Calculated properties

When Ba4CaCu2O6(CO3) (Pmm2, #25) is calculated with r²SCAN+U+rVV10, the total spin moment is 0.00 μB per formula unit. When calcium titanium fluoride (Ca2TiF6) (P-3m1, #164) is calculated with r²SCAN+U (remark: the magnetic order is undecided), the total spin moment is 2.00 μB per formula unit. When ScFe6Ga6 (Immm) is calculated with r²SCAN, the total spin moment is 12.96 μB per formula unit. We ran r²SCAN+U on trirutile-type NiTa2O6 and found that its total spin moment is 0.00 μB per formula unit. We ran r²SCAN on manganese iron aluminum silicide (Mn6FeAlSi2) (P2_1, #4) (remark: the magnetic order is undecided) and found that its total spin moment is 3.81 μB per formula unit. We ran GGA-PBEsol on tungsten niobium chromium nitride (WNbCrN3) (R32, #155) (remark: another spin order may be lower) and found that its total spin moment is 1.43 μB per formula unit. We ran r²SCAN on WCo2Ni (P4/mmm) and found that its total spin moment is 0.00 μB per formula unit. We ran r²SCAN+rVV10 on BaIn2GeTe6 (I422) and found that its total spin moment is 0.00 μB per formula unit.